Computed values

We ran DFT-HSE06 on hydrogen interstitial migration in wurtzite AlN (+1 charge state) and found that its E_m in the (0 0 1) plane is 0.94 eV. When lithium interstitial migration in zircon-type ZrSiO4 (+1 charge state) is calculated with RPA+ on r2SCAN's orbitals (remark: this method missed its lab check), the ΔE_m ([0 0 1] direction) is 0.07 eV. When silicon interstitial migration in zincblende GaP (+2 charge state) is calculated with DFT-HSE06, the 3D migration barrier is 1.03 eV. When sulfur interstitial migration in orthorhombic Si2N2O (neutral) is calculated with DFT-r2SCAN, the barrier to migration in the [0 0 1] direction is 0.55 eV and the 3D migration energy E_m (upper bound) is 3.20 eV. When tellurium diffusion via vacancies in B3 BeTe (ion charge: -2, path: the easiest) is calculated with HSE06 on a learned potential's paths, the migration energy ΔE_m is 2.34 eV. We ran RPA+ on r2SCAN's orbitals on Br migration by the interstitial mechanism in TiO2 (rutile, charge +1) (remark: this method missed its lab check) and found that its 3D migration barrier is 0.88 eV. When Ge migration by the vacancy mechanism in GeO2 (rutile, charge -4) is calculated with DFT-HSE06 (remark: not checked against measurements), the migration barrier for a second-nearest-neighbor hop of 3.43 Å is 3.04 eV. When fluorine interstitial migration in polar orthorhombic HfO2 (-1 charge state) is calculated with DFT-r2SCAN, the barrier to migration in the [1 0 0] direction is 0.84 eV, the E_m in the (0 1 0) plane (upper bound) is 1.33 eV and the 3D migration energy E_m (upper bound) is 2.57 eV. We ran RPA+ on r2SCAN's orbitals on K migration by the interstitial mechanism in ZnSe (zinc-blende, charge +1) (remark: this method missed its lab check) and found that its 3D migration barrier is 0.71 eV. We ran DFT-HSE06 on He migration by the interstitial mechanism in Al2O3 (θ-phase, charge 0) (remark: this method missed its lab check) and found that its ΔE_m ([0 1 0] direction) is 0.81 eV. We ran DFT-r2SCAN on oxygen diffusion via vacancies in rhombohedral LaAlO3 (+2 charge state) (remark: not checked against measurements) and found that its migration barrier for a second-nearest-neighbor hop of 2.70 Å is 0.72 eV. When silver interstitial migration in bulk 2H-MoS2 (+1 charge state) is calculated with DFT-HSE06, the E_m in the (0 0 1) plane is 0.41 eV. When antimony interstitial migration in wurtzite BeO (+3 charge state) is calculated with DFT-r2SCAN (remark: In r2SCAN a form with the displaced host atom further from the guest, or the host further rearranged, lies up to 0.1 eV below the lowest compact form), the 3D migration barrier is 2.21 eV. When germanium interstitial migration in ordered crystalline InGaZnO4 (+4 charge state) is calculated with DFT-r2SCAN (remark: In r2SCAN a form with the displaced host atom further from the guest, or the host further rearranged, lies up to 0.9 eV below the lowest compact form), the barrier to migration in the [0 1 0] direction is 1.46 eV, the E_m in the (0 0 1) plane (upper bound) is 2.07 eV and the 3D migration energy E_m (upper bound) is 2.61 eV. When aluminum interstitial migration in zincblende GaAs (+3 charge state) is calculated with DFT-HSE06, the 3D migration barrier is 0.95 eV. When nickel diffusion via vacancies in orthorhombic CoNi2 [No. 71] (path: the easiest) is calculated with r2SCAN on a learned potential's paths, the migration energy ΔE_m is 1.16 eV. When N migration by the vacancy mechanism in MgO [Fm-3m] (rock-salt, on O's site, paired with a vacancy of O, charge +1) is calculated with DFT-r2SCAN, the 3D migration barrier is 2.52 eV and the energy at the top of the highest solute-atom jump is 2.52 eV. When calcium interstitial migration in bulk 2H-WS2 (+2 charge state) is calculated with DFT-HSE06 (remark: r2SCAN's barrier changed by -0.29 eV from the smaller supercell to the larger, so it may not be converged in the cell's size), the E_m in the (0 0 1) plane is 1.56 eV. We ran DFT-r2SCAN on iodine diffusion via vacancies in rocksalt NaI (+1 charge state) and found that its E_m (shortest jump, 4.57 Å) is 0.76 eV. We ran HSE06 on a learned potential's paths on lanthanum diffusion via vacancies in orthorhombic LaYO3 (ion charge: 3, path: the easiest) and found that its migration energy ΔE_m is 3.08 eV. We ran DFT-r2SCAN on bromine interstitial migration in zincblende AlAs (+1 charge state) (remark: not checked against measurements) and found that its 3D migration barrier is 1.27 eV. When bromine interstitial migration in ordered zincblende SiGe (+1 charge state) is calculated with DFT-r2SCAN (remark: At the highest saddle the closed shell isn't the lowest electronic state), the 3D migration barrier is 1.81 eV. When barium diffusion via vacancies in orthorhombic Ba2HfO4 [No. 55] (ion charge: 2, path: the easiest) is calculated with HSE06 on a learned potential's paths, the migration energy ΔE_m is 0.42 eV. We ran CCSD(T) embedded in RPA+ on hydrogen interstitial migration in diamond-cubic Ge (+1 charge state) (remark: The program warned of gap_may_close) and found that its 3D migration barrier is 0.59 eV. We ran HSE06 on a learned potential's paths on lead diffusion via vacancies in orthorhombic PbZrO3 (ion charge: 2, path: the easiest) and found that its migration energy ΔE_m is 2.77 eV. When bromine interstitial migration in zincblende BAs (+1 charge state) is calculated with DFT-r2SCAN, the 3D migration barrier is 1.16 eV. We ran DFT-r2SCAN on vacancy-assisted diffusion of substitutional nitrogen on silicon sites in diamond-cubic Si (-1 charge state, unpaired electrons: 2) (remark: this method missed its lab check) and found that its 3D migration barrier is 2.84 eV. We ran DFT-HSE06 on iron interstitial migration in bixbyite In2O3 (+3 charge state, unpaired electrons: 5) (remark: this method missed its lab check) and found that its 3D migration barrier is 1.11 eV. When vacancy-assisted diffusion of substitutional sulfur on silicon sites in 4H-SiC (+1 charge state, unpaired electrons: 1) is calculated with DFT-r2SCAN, the E_m in the (0 0 1) plane is 5.70 eV, the energy at the top of the highest solute-atom jump is 1.62 eV and the 3D migration energy E_m (upper bound) is 6.33 eV. We ran r2SCAN on a learned potential's paths on Ru migration by the vacancy mechanism in MoRu7 [P-6m2] (path: the easiest) and found that its migration energy ΔE_m is 2.13 eV. When boron interstitial migration in ordered ferroelectric HfZrO4 (-1 charge state) is calculated with CCSD(T) embedded in RPA+ (remark: this method missed its lab check), the ΔE_m ([0 0 1] direction) is 1.49 eV. We ran RPA+ on r2SCAN's orbitals on Cl migration by the interstitial mechanism in Ga2O3 (β-phase, charge +1) (remark: this method missed its lab check) and found that its ΔE_m ([0 1 0] direction) is 0.37 eV.